First-principles data

* langasite-type La$_3$Ga$_5$SnO$_{14}$: r²SCAN lattice thermal conductivity along the most conductive direction at room temperature (r2SCAN) 1.58 W m⁻¹ K⁻¹